Computed values

DD-r2SCANH with spin-orbit coupling predicts that monoclinic Al2GeSe4 in C2 has a DD-r²SCANH E_g(min. direct) − E_g(fundamental) of 0.38 eV.

DD-r2SCANH gives K2Si4O9 in P-1 a DD-r²SCANH E_g(min. direct) − E_g(fundamental) of 0.09 eV.

DD-r2SCANH with spin-orbit coupling gives KCu3O2 in P-3m1 a DD-r²SCANH E_g(min. direct) − E_g(fundamental) of 0.13 eV.

DD-r2SCANH with spin-orbit coupling predicts that chalcopyrite ZnSiAs2 in I-42d has a DD-r²SCANH E_g(min. direct) − E_g(fundamental) of 0.00 eV.

DD-r2SCANH gives tetragonal BeSO4 (anhydrous beryllium sulfate) in I-4 a DD-r²SCANH E_g(min. direct) − E_g(fundamental) of 0.33 eV.

DD-r2SCANH predicts that trigonal AlSiCN in P3m1 has a DD-r²SCANH E_g(min. direct) − E_g(fundamental) of 0.99 eV.

DD-r2SCANH with spin-orbit coupling predicts that orthorhombic dibarium silicate in Pnma has a DD-r²SCANH E_g(min. direct) − E_g(fundamental) of 0.02 eV.

DD-r2SCANH with spin-orbit coupling predicts that orthorhombic Ag2ZnBr2Cl2 in Pmn21 has a DD-r²SCANH E_g(min. direct) − E_g(fundamental) of 0.00 eV.

DD-r2SCANH with spin-orbit coupling gives MgZn3Te4 in I-42m a DD-r²SCANH E_g(min. direct) − E_g(fundamental) of 0.00 eV.

DD-r2SCANH with spin-orbit coupling gives defect chalcopyrite zinc indium telluride a DD-r²SCANH E_g(min. direct) − E_g(fundamental) of 0.00 eV.

DD-r2SCANH with spin-orbit coupling predicts that monoclinic Cs2HgSiTe4 in C2/c has a DD-r²SCANH E_g(min. direct) − E_g(fundamental) of 0.00 eV.

DD-r2SCANH with spin-orbit coupling predicts that rhombohedral Ca3CdO4 in R-3m has a DD-r²SCANH E_g(min. direct) − E_g(fundamental) of 0.15 eV.